DFT results

- HfTi2GeC4 (space group P3m1): PBEsol volume of the conventional unit cell 106.0 Å³, number of atoms in the cell 8
- RbLaCdS3 (space group Cmcm): r2SCAN+rVV10 cell volume V (24 atoms) 693.1 Å³
- Y2TiPt9 (space group P4/mmm): r2SCAN unit cell volume 197.6 Å³, number of formula units Z 1
- Li4MoCo3P4 (space group Amm2): PBE volume of the conventional unit cell 337.2 Å³, number of formula units Z 2
- In2Al2PAs3 (space group P3m1): r2SCAN volume of the unit cell 199.3 Å³, number of formula units Z 1
- A15 Nb3Al (space group Pm-3n): r2SCAN unit cell volume 138.9 Å³, number of atoms in the cell 8
- Ca4LaTe5 (space group I4/mmm): PBEsol unit cell volume (20 atoms) 629.0 Å³, volume per atom 31.45 Å³
- L12 Pd3Sn (space group Pm-3m): PBEsol cell volume (4 atoms) 62.77 Å³
- Sn2SbI (space group P-6m2): r2SCAN unit cell volume (Z = 1) 137.0 Å³, volume per atom 34.26 Å³
- NaTaSe2 (space group P63/mmc): r2SCAN conventional cell volume 161.4 Å³, number of formula units Z 2, volume per atom 20.18 Å³
- MgBeGe2As3P (space group P1): PBEsol volume of the unit cell (Z = 1) 170.9 Å³
- Ca2TaMoO6 (space group P21/m): HSE06 unit cell volume 243.0 Å³, number of formula units Z 2
- LiBaF3 (space group Pm-3m): r2SCAN+rVV10 unit cell volume 62.10 Å³, number of atoms in the cell 5
- CsLa2CuTe4 (space group Cmcm): r2SCAN unit cell volume 1178 Å³, number of formula units Z 4
- BaCu(CO3)F2 (space group Pbcm): r2SCAN+U+rVV10 cell volume V 390.7 Å³, number of formula units Z 4
- Sr2GaIrO6 (space group P21/c): r2SCAN unit cell volume 239.0 Å³, number of atoms in the cell 20, volume per atom 11.95 Å³